DFT results

## orthorhombic SrCoRhO₄ in Pnma
r2SCAN results
magnetic moment: 0.00 μB/formula unit

## monoclinic Mn₂O₃ in C2/c
r2SCAN+U results
magnetic moment: 0.00 μB/formula unit

## orthorhombic MgHf₂N₃ in Pnma
r2SCAN+rVV10 results
magnetic moment: 0.00 μB/formula unit

## cubic LiMg₂₆Se₂₆At in F-43m
HSEsol results
magnetic moment: 0.00 μB/formula unit

## Ca3Y2Hf7In2Te5 in I4/mmm
PBEsol results
magnetic moment: 0.00 μB/formula unit

## orthorhombic TiPdSi in Pnma
r2SCAN results
magnetic moment: 0.00 μB/formula unit

## KC2N2 in Immm
HSE06+D3 results
magnetic moment: 0.00 μB/formula unit

## ilmenite-type ZnSnO₃ in R-3
r2SCAN results
magnetic moment: 0.00 μB/formula unit

## orthorhombic LiAlSi₂N₄ in Pbca
r2SCAN results
magnetic moment: 0.00 μB/formula unit

## RhCo in I41/amd
HSE06 results
remark: another spin order may be lower
magnetic moment: 3.06 μB/formula unit

## tetragonal CsCd₄As₃ in P4/mmm
r2SCAN+rVV10 results
magnetic moment: 0.00 μB/formula unit

## monoclinic Ag₂MnV₃O₁₀ in Pm
PBE+U results
remark: another spin order may be lower
magnetic moment: 4.0 μB/formula unit

## rhombohedral Mg₁₂Cd₄Te₁₅Se in R3m
HSEsol results
magnetic moment: 0.00 μB/formula unit

## monoclinic BaThTe₄ in C2/m
r2SCAN+rVV10 results
magnetic moment: 0.00 μB/formula unit

## Mg4V4SiP15O48 in P1
r2SCAN+U results
remark: the magnetic order is undecided
magnetic moment: 11.00 μB/formula unit

## Zn2SeS in R3m
HSE06 results
magnetic moment: 0.00 μB/formula unit

## CrTeBr in C2/m
TPSSh results
remark: another spin order may be lower
magnetic moment: 3.0 μB/formula unit

## monoclinic BaMoP₂O₈ in C2/m
LDA results
remark: other calculations of this phase find no net moment
magnetic moment: 2.00 μB/formula unit

## rhombohedral FeCo₉Ge₂₀ in R-3m
r2SCAN results
magnetic moment: 0.00 μB/formula unit

## orthorhombic NbMoCo₂Si₂ in Pmn2₁
r2SCAN results
remark: the magnetic order is undecided
magnetic moment: 0.56 μB/formula unit

## filled β-Mn-type Mo₃Pt₂N
r2SCAN results
magnetic moment: 0.00 μB/formula unit

## rhombohedral Na₄LiPa₃S₈ in R-3m
r2SCAN results
magnetic moment: 4.0 μB/formula unit

## rhombohedral Sc₂GeS in R-3m
HSE06 results
magnetic moment: 0.00 μB/formula unit

## tetragonal Cu₃Ge₂Sb₅ in P4/mmm
r2SCAN+rVV10 results
magnetic moment: 0.00 μB/formula unit